r2SCAN+rVV10 gives He_i in Sc4Bi3Te (space group Cmmm) an interstitial helium binding energy of -1.84 eV, a relaxation volume of one He interstitial of 10.4 Å3 and a change in total magnetic moment of the cell on adding one He atom of 0.00 μB.
r²SCAN predicts that He_i in ordered Hg0.25Cd0.75Te (space group I-42m) has an interstitial helium binding energy of -0.31 eV, a relaxation volume of one He interstitial of 3.3 Å3 and a change in total magnetic moment of the cell on adding one He atom of 0.00 μB.